DFT results

## Ir2N in Fm-3m
r2SCAN meta-GGA results
cell volume V (12 atoms): 152.8 Å³
volume per atom: 12.73 Å³

## CaLa in P4/mmm
DFT (PBEsol) results
cell volume V: 74.11 Å³
number of atoms in the cell: 2